{"formula": "rhombohedral Rb₂Al(IO₃)₆", "sg": "R3̄", "xc": "r2SCAN", "Al-3p N(E_F) per eV per Al atom": 0.011, "I-5p N(E_F) per eV per I atom": 0.087, "O-2p N(E_F) per eV per O atom": 0.37}
{"formula": "monoclinic TiAs₂ (titanium diarsenide)", "sg": "C2/m", "xc": "r2SCAN", "Ti-3d N(E_F) per eV per Ti atom": 0.60, "As-4s N(E_F) per eV per As atom": 0.011, "As-4p N(E_F) per eV per As atom": 0.18}
{"formula": "orthorhombic SrAg₆Al₆", "sg": "Immm", "xc": "r2SCAN", "Sr-4d N(E_F) per eV per Sr atom": 0.41, "Ag-4d N(E_F) per eV per Ag atom": 0.044, "Al-3p N(E_F) per eV per Al atom": 0.24}
{"formula": "orthorhombic Y₃ZnN", "sg": "Cmcm", "xc": "r2SCAN", "Y-4d N(E_F) per eV per Y atom": 0.61, "Zn-3d N(E_F) per eV per Zn atom": 0.012, "N-2p N(E_F) per eV per N atom": 0.039}
{"formula": "NiPd4Pt", "sg": "C2/m", "xc": "r2SCAN", "Ni-3d N(E_F) per eV per Ni atom": 0.66, "Pd-4d N(E_F) per eV per Pd atom": 0.97, "Pt-5d N(E_F) per eV per Pt atom": 1.02}
{"formula": "rhombohedral BaMgZn₄Al₂", "sg": "R3̄m", "xc": "r2SCAN", "Ba-5d N(E_F) per eV per Ba atom": 0.74, "Zn-3d N(E_F) per eV per Zn atom": 0.009, "Al-3p N(E_F) per eV per Al atom": 0.34}
{"formula": "orthorhombic YNi₂In₃", "sg": "Cmcm", "xc": "r2SCAN", "Y-4d N(E_F) per eV per Y atom": 0.64, "Ni-3d N(E_F) per eV per Ni atom": 0.65, "In-5s N(E_F) per eV per In atom": 0.052, "In-5p N(E_F) per eV per In atom": 0.28}
{"formula": "tetragonal Y₅Zr₄Co₄", "sg": "I4/m", "xc": "r2SCAN", "Y-4d N(E_F) per eV per Y atom": 0.50, "Zr-4d N(E_F) per eV per Zr atom": 0.81, "Co-3d N(E_F) per eV per Co atom": 0.31}
{"formula": "monoclinic VMo₂Pd₈", "sg": "C2/m", "xc": "r2SCAN", "V-3d N(E_F) per eV per V atom": 1.57, "Mo-4d N(E_F) per eV per Mo atom": 1.19, "Pd-4d N(E_F) per eV per Pd atom": 0.46}
{"formula": "tetragonal Y₂OS", "sg": "P4/nmm", "xc": "r2SCAN", "Y-4d N(E_F) per eV per Y atom": 0.17, "O-2p N(E_F) per eV per O atom": 0.033, "S-3p N(E_F) per eV per S atom": 0.008}
{"formula": "orthorhombic V₃Fe₅", "sg": "Cmmm", "xc": "r2SCAN", "V-3d N(E_F) per eV per V atom": 0.65, "Fe-3d N(E_F) per eV per Fe atom": 0.43}
{"formula": "tetragonal WFe₂Pt₉", "sg": "P4/mmm", "xc": "r2SCAN", "W-5d N(E_F) per eV per W atom": 1.57, "Fe-3d N(E_F) per eV per Fe atom": 0.82, "Pt-5d N(E_F) per eV per Pt atom": 0.49}